Simulation summary

When monoclinic C13H9CdNO4 [C2/c] is calculated with HSE06, the computed Eg^dir is 4.62 eV and the computed fundamental gap including spin–orbit effects is 4.62 eV.